Computed values

Calculations on rhombohedral ordered Zr0.5Ti0.5F3 (R-3m) with r2SCAN+U yield a vibrational entropy (50 K) of 12.0 J/(mol K), a vibrational entropy (100 K) of 35.6 J/(mol K), a vibrational entropy (200 K) of 77.6 J/(mol K), a vibrational entropy (298 K) of 109.6 J/(mol K), a vibrational entropy (600 K) of 173.2 J/(mol K) and a vibrational entropy (1000 K) of 222.8 J/(mol K). Calculations on trigonal Sr3Al3Ge2SbO14 (P321) with r²SCAN yield a vibrational entropy (50 K) of 30 J/(mol K), a vibrational entropy (100 K) of 110 J/(mol K), a vibrational entropy (200 K) of 283 J/(mol K), a vibrational entropy (298 K) of 432 J/(mol K), a vibrational entropy (600 K) of 764 J/(mol K) and a vibrational entropy (1000 K) of 1037 J/(mol K).